Calculated properties

1. O$_5$Sc$_2$Zn$_2$ [R3m]: HSE06 unit cell volume (hexagonal axes) 330.2 Å³, number of atoms in the cell 27, volume per atom 12.23 Å³
2. Ir$_2$NiTa [P4/mmm]: LDA cell volume V (Z = 1) 54.81 Å³
3. LiNi$_3$ [Pm$\bar{3}$m]: r²SCAN volume of the conventional unit cell (4 atoms) 42.06 Å³
4. HfV2C2 [Immm]: r2SCAN+D3(BJ) cell volume V 118.8 Å³, number of formula units Z 2, volume per atom 11.88 Å³